Calculated properties

Crystal & Space group & System & Method & Seebeck coefficient at 300 K (doping 1e+18 per cm³) [μV/K] & Seebeck coefficient at 300 K (doping 1e+19 per cm³) [μV/K] & Seebeck coefficient at 300 K (doping 1e+20 per cm³) [μV/K] & Seebeck coefficient at 300 K (doping 1e+21 per cm³) [μV/K] \\
\hline
HO₃PTl & P2₁/c, monoclinic & electron carriers & r²SCAN with spin–orbit coupling & -578 & -381 & -196 & -58 \\